Simulation summary

Ti2HgO5 (space group P-1, triclinic), gap: HSE06, wavelength: 589, thickness: 500 by r2SCAN with independent particles and HSE06's gap, where absorption reaches 1 per μm (remark: by direct transitions alone, 0.29 eV above the indirect gap) -> absorption onset (α = 1 μm⁻¹) 4.52 eV
In4BaTe7 (space group Pmn21, orthorhombic) by an independent-particle absorption spectrum (r2SCAN+rVV10, shifted to HSE06's gap) -> absorption onset (α = 1 μm⁻¹) 1.76 eV, Δn(ω→0) in the IPA 0.250, spread in the absorption edge across light polarizations 0.31 eV, static refractive index in the independent-particle approximation 2.88, independent-particle electronic dielectric constant 8.32, maximum theoretical power conversion efficiency (PCE) of a solar absorber layer 50 nm thick 13.0 %